Calculated properties

Within r²SCAN, plutonium dodecaboride [Fm-3m] is found to have a field gradient Vzz (B) of 0.99 ×10²¹ V/m², a field gradient's asymmetry (B) of 0.97, a quadrupole coupling size (B) of 0.968 MHz and a highest NQR line (B) of 0.555 MHz. Sn5O(PO4)6 [R-3] was studied in r²SCAN, where its field gradient Vzz (P) equals 2.33 ×10²¹ V/m² and its field gradient's asymmetry (P) equals 0.71.